- MoW2Ru3Ni6 (space group C2/m): r²SCAN cell volume (Z = 2) 299.2 Å³
- HgZn4S3Se2 (space group Imm2): PET-OMat-S (machine-learned potential) cell volume 456.1 Å³, number of formula units Z 2
- ScZr$_{3}$ (space group Pmm2, orthorhombic): r²SCAN+D3(BJ) unit-cell volume (4 atoms) 92.71 Å³
- La$_{2}$BiN (space group P4/nmm, tetragonal): r²SCAN+rVV10 volume of the conventional unit cell 219.8 Å³, number of atoms in the cell 8
- trimanganese silicide (Mn$_{3}$Si) (space group Fm$\bar{3}$m, cubic): MACE-MPA-0 (machine-learned potential) unit cell volume (16 atoms) 174.1 Å³
- Ta$_{2}$NbMoC$_{4}$ (space group Cm, monoclinic): PET-OMAD-S (machine-learned potential) conventional cell volume (16 atoms) 172.7 Å³
- brannerite-type zinc metavanadate: r²SCAN volume of the unit cell (18 atoms) 200.5 Å³, volume per atom 11.14 Å³
- Fe$_{3}$GaSe$_{2}$ (space group P6$_{3}$/mmc, hexagonal): r²SCAN unit cell volume (Z = 2) 222.2 Å³
- VRuSi (space group F-43m): PET-OMat-S (machine-learned potential) unit cell volume (Z = 4) 186.3 Å³
- TiHfSSe3 (space group P3m1): rVV10 volume of the unit cell (6 atoms) 140.8 Å³
- BiSb5Te9 (space group Cm): PBE+D3(BJ) unit cell volume (30 atoms) 954.7 Å³
- BaCdO$_{2}$ (space group P3$_{1}$21, trigonal): GGA-PBEsol unit cell volume 231.5 Å³, number of formula units Z 3
- Pb$_{2}$SSe (space group R$\bar{3}$m, rhombohedral): r²SCAN volume of the conventional unit cell (hexagonal axes) 336.5 Å³, number of formula units Z 3
- Li$_{2}$YFe$_{3}$Te$_{6}$ (space group P$\bar{3}$1m, trigonal): r²SCAN unit cell volume (Z = 1) 297.1 Å³
- PbNiO3 (space group Fd-3m): r²SCAN cell volume V (Z = 16) 946.4 Å³
- Na$_{2}$MnGeSe$_{4}$ (space group I$\bar{4}$, tetragonal): r²SCAN+rVV10 unit-cell volume 420.0 Å³, number of atoms in the cell 16, volume per atom 26.25 Å³